r2SCAN gives cuspidine-type Pr4Ga2O9 (remark: 4f moments left out) a total magnetic moment per atom of 0.00 μ_B/atom.
r2SCAN gives Heusler YPd2In a K_0 of 114 GPa.